Within r²SCAN, monoclinic CaNaO₁₀SiTi₂V (No. 4) is found to have a cell volume per atom of 11.9 Å³/atom. Na2SnS3 (C2/m) was studied in GGA-PBE, where its cell volume per atom equals 21.9 Å³/atom. Within r2SCAN+U, triclinic Cs₃NiO₄ (No. 2) is found to have a cell volume per atom of 23.2 Å³/atom. tetragonal MnO₆TaW (No. 102) was studied in r2SCAN+U, where its cell volume per atom equals 11.7 Å³/atom.